Compound & Symmetry & Functional & Result \\
\hline
CsRb2AuO2 & Pnma & r2SCAN+rVV10 & shortest Au–O bond length 2.00 Å; shortest Cs–O bond length 2.74 Å; shortest Rb–O bond length 2.82 Å \\
Ca6PdPt2 & Immm & r2SCAN meta-GGA & shortest Ca–Pt bond length 3.00 Å; shortest Ca–Pd bond length 3.03 Å \\
BaFe3Ge2 & P63/mmc & r2SCAN meta-GGA & shortest Fe–Ge bond length 2.45 Å; nearest-neighbour spacing d(Fe–Fe) 2.53 Å; shortest Ba–Ge bond length 3.35 Å \\
CsIrHBr6 & P1 & r2SCAN+rVV10 & shortest H–Br bond length 1.55 Å; shortest Ir–Br bond length 2.43 Å; shortest Cs–Br bond length 3.59 Å \\
CuPdCl6 & C2/m & r2SCAN+rVV10 & shortest Cu–Cl bond length 2.29 Å; shortest Pd–Cl bond length 2.33 Å \\
MgZr3P4 & P2/c & r2SCAN meta-GGA & shortest Mg–P bond length 2.62 Å; shortest Zr–P bond length 2.64 Å \\
3R-Pr5Ni19 & - & r2SCAN meta-GGA & nearest-neighbour spacing d(Ni–Ni) 2.42 Å; shortest Pr–Ni bond length 2.86 Å \\
K3NaPd2F9 & P-3m1 & r2SCAN meta-GGA & shortest Pd–F bond length 2.05 Å; shortest Na–F bond length 2.19 Å; shortest K–F bond length 2.91 Å \\
MgOsO4 & Cmmm & r2SCAN meta-GGA & shortest Os–O bond length 1.79 Å; shortest Mg–O bond length 2.02 Å \\
YbTiSbO6 & P312 & r2SCAN meta-GGA & shortest Ti–O bond length 1.97 Å; shortest Sb–O bond length 1.98 Å; shortest Yb–O bond length 2.27 Å \\
Ba2PdCu3 & Fmmm & r2SCAN meta-GGA & nearest-neighbour spacing d(Cu–Cu) 2.47 Å; shortest Pd–Cu bond length 2.58 Å; shortest Ba–Pd bond length 3.35 Å \\
CsNiIrBr6 & P312 & r2SCAN+U+rVV10 & shortest Ir–Br bond length 2.49 Å; shortest Ni–Br bond length 2.55 Å; shortest Cs–Br bond length 3.55 Å \\